DFT results

HSE06 run on CoGeTeO₆ [P3̄1c, no. 163] finished: sizes of the largest moments within atomic spheres (Co) = 2.69 μB
HSE06 run on Ac2FeSnO6 [P21/c] finished: sizes of the largest moments within atomic spheres (Fe) = 3.44 μB
HSE06 run on CrScNaCl₆ [C2/c, no. 15] finished: sizes of the largest moments within atomic spheres (Cr) = 3.47 μB
HSE06 run on Cr₂AgBaO₈ [P1̄, no. 2] finished: sizes of the largest moments within atomic spheres (Ag) = 0.53 μB, sizes of the largest moments within atomic spheres (O) = 0.10 μB
HSE06 run on Ni₂Fe₃VP₆O₂₄ [R3, no. 146] finished: sizes of the largest moments within atomic spheres (Fe) = 4.05 μB, sizes of the largest moments within atomic spheres (Ni) = 1.78 μB
HSE06 run on Mn₃Tl₅Cl₁₂ [P6̄2m, no. 189] finished: sizes of the largest moments within atomic spheres (Mn) = 4.46 μB
HSE06 run on V₂InCs₂F₇ [I4/mmm, no. 139] finished: sizes of the largest moments within atomic spheres (V) = 2.27 μB
HSE06 run on Co(SO4)2 [C2/m] finished: sizes of the largest moments within atomic spheres (Co) = 1.13 μB
HSE06 run on Nd2NiMnO6 [P21/c] (remark: 4f moments left out) finished: sizes of the largest moments within atomic spheres (Mn) = 2.72 μB, sizes of the largest moments within atomic spheres (Ni) = 1.67 μB
HSE06 run on La4Cu3MoO12 [P21/m] finished: sizes of the largest moments within atomic spheres (Cu) = 0.68 μB, sizes of the largest moments within atomic spheres (O) = 0.13 μB
HSE06 run on triniobium octachloride [P3̄m1, no. 164] finished: sizes of the largest moments within atomic spheres (Nb) = 0.18 μB
HSE06 run on AgTeO₄ [P2/m, no. 10] finished: sizes of the largest moments within atomic spheres (Ag) = 0.54 μB
HSE06 run on Cu₂OF₂ [Fddd, no. 70] finished: sizes of the largest moments within atomic spheres (Cu) = 0.76 μB, sizes of the largest moments within atomic spheres (F) = 0.11 μB
HSE06 run on InNi₆As [P4/mmm, no. 123] finished: sizes of the largest moments within atomic spheres (Ni) = 0.82 μB
HSE06 run on NbIn₂Cl₆ [P2₁/c, no. 14] finished: sizes of the largest moments within atomic spheres (Nb) = 0.62 μB
HSE06 run on NiCdPbF₆ [P3̄1c, no. 163] finished: sizes of the largest moments within atomic spheres (Ni) = 1.76 μB
HSE06 run on WFeZn₂O₆ [P1, no. 1] finished: sizes of the largest moments within atomic spheres (Fe) = 3.41 μB
HSE06 run on MnCo₂Na₂O₆ [C2/m, no. 12] finished: sizes of the largest moments within atomic spheres (Mn) = 2.67 μB
HSE06 run on Mn₃O₁₃P₃ [P2₁/m, no. 11] finished: sizes of the largest moments within atomic spheres (Mn) = 3.25 μB
HSE06 run on åkermanite-type MnBa₂Ge₂O₇ finished: sizes of the largest moments within atomic spheres (Mn) = 4.08 μB
HSE06 run on La4FeGa3O12 [P-1] finished: sizes of the largest moments within atomic spheres (Fe) = 4.02 μB
HSE06 run on TiCe₃O₇ [Cmcm, no. 63] finished: sizes of the largest moments within atomic spheres (Ce) = 0.93 μB
HSE06 run on La₇BBr₁₂ [R3̄, no. 148] finished: sizes of the largest moments within atomic spheres (B) = 0.17 μB, sizes of the largest moments within atomic spheres (La) = 0.13 μB
HSE06 run on Ra2Cu(OH)6 [P21/c] finished: sizes of the largest moments within atomic spheres (Cu) = 0.74 μB